Q: What does DFT (r2SCAN) give for Zr₃Ni [No. 63]?
A: The real part of the dielectric function at 633 nm is -3.0 and the imaginary relative permittivity (2nk) at 633 nm is 24.

Q: What does DFT (r2SCAN) give for an Er₂Pt/Si(001) Schottky junction?
A: The specific interface energy γ_i is 0.19 J/m2.